With PBEsol, we obtain for Sc4AsS3 in I4/mmm a density of states within about 0.2 eV of the Fermi energy of 0.461 states/eV per atom.

With r2SCAN+rVV10, we obtain for NiSc6Br10 in P-1, triclinic a hole effective mass m_h* at 12° from [010] of 1.2 m₀, a hole effective mass at 21° from the normal to the bc plane of 3.2 m₀ and a hole effective mass m_h* at 5° from the (001) normal of 12 m₀.

Calculations on CaPtZnGa2 in Imm2, orthorhombic with r2SCAN yield a CIELAB lightness L* of 86, an a* of -3, a b* coordinate in CIELAB colour space of 7 and a C* of 8.

Calculations on electron carriers in Ca2WO5 in P21/c, monoclinic with r2SCAN + SOC yield an absolute Seebeck coefficient S(T = 600 K) at doping level N = 1e+18 cm⁻³ of -775 uV/K, an absolute Seebeck coefficient S(T = 600 K) at doping level N = 1e+19 cm⁻³ of -576 uV/K, an absolute Seebeck coefficient S(T = 600 K) at doping level N = 1e+20 cm⁻³ of -379 uV/K and an absolute Seebeck coefficient S(T = 600 K) at doping level N = 1e+21 cm⁻³ of -185 uV/K.

Calculations on electron carriers in GaGeO3 in P-31m, trigonal with r2SCAN + SOC yield an absolute Seebeck coefficient S(T = 300 K) at doping level N = 1e+18 cm⁻³ of -339 uV/K, an absolute Seebeck coefficient S(T = 300 K) at doping level N = 1e+19 cm⁻³ of -156 uV/K and an absolute Seebeck coefficient S(T = 300 K) at doping level N = 1e+20 cm⁻³ of -43 uV/K.

Calculations on UPt4Ag in F-43m, cubic with PET-OMat-S (machine-learned potential) yield a lowest zone-center optical phonon frequency (negative if imaginary) of 29.03 cm⁻¹.

With r2SCAN, we obtain for Fe5Ga2Si in I4/mmm, tetragonal an incompressibility of 155 GPa.

With r2SCAN+rVV10, we obtain for RuIrTaSe6 in Pmn21, orthorhombic a volumetric mass density of 8.17 g/cm³, an energy relative to competing phases of 47 meV atom⁻¹ and an E_coh of 4.95 eV atom⁻¹.